1. Hf2ZnGa5 (Cmmm, no. 65): PET-OMAD-S (machine-learned potential) unit-cell volume 264.4 Å³, number of atoms in the cell 16
2. Mg2AlInP2O10 (P21, no. 4): GGA-PBEsol unit-cell volume 425.0 Å³, number of formula units Z 2